Calculated properties

beta-gallium oxide (#12), Fe$_{Ga}$ center by PBE0 → transition level above valence band (+1/0) 1.02 eV, transition level above valence band (0/-1) 4.17 eV; vs observed: Ga2O3 (β, C2/m): defect level below the conduction band 860 meV, or 0.86 eV (for Fe, deep acceptor, temperature-dependent Hall effect)
monoclinic ZrO2 (P21/c), S on O's site, site 4e at 0.43 0.17 0.66 by DD-RSH-CAM (remark: further charges may be stable) → transition level above valence band (+4/+2) 2.27 eV, transition level below conduction band (+4/+2) 3.90 eV, transition level above valence band (+2/0) 2.70 eV, transition level below conduction band (+2/0) 3.46 eV, transition level above valence band (0/-2) 5.83 eV, transition level below conduction band (0/-2) 0.33 eV